Simulation summary

wurtzite BeO (P63mc), interstitial H | r2SCAN with HSE06 band edges | zero phonon line (hole capture at charge -1): 4.93 eV | relaxation energy (hole capture at charge -1): 2.25 eV | mean phonon energy (hole capture at charge -1): 101 meV | lower bound on the Huang Rhys factor (hole capture at charge -1): 22.2 | classical barrier to nonradiative capture (hole capture at charge -1): 0.80 eV | emission peak if radiative (hole capture at charge -1): 2.68 eV
Sr2AlNbO6 (Fm-3m), O vacancy | r2SCAN with HSE06 band edges | zero phonon line (hole capture at charge +1): 3.22 eV | relaxation energy (hole capture at charge +1): 1.07 eV | mean phonon energy (hole capture at charge +1): 63 meV | lower bound on the Huang Rhys factor (hole capture at charge +1): 16.9 | classical barrier to nonradiative capture (hole capture at charge +1): 1.08 eV | emission peak if radiative (hole capture at charge +1): 2.15 eV